Calculated properties

| formula | symmetry | case | theory | remark | (+1/0) charge transition level above the VBM [eV] |
|---|---|---|---|---|---|
| HfTiO4 | P-1 | interstitial H | DD-RSH-CAM | further charges may be stable | 3.95 |